Calculated properties

r2SCAN gives a monoclinic Ta3Sc2Ge4(100) slab [P21/c] a molecular H2O adsorption energy (DFT, r2SCAN) of -1.05 eV.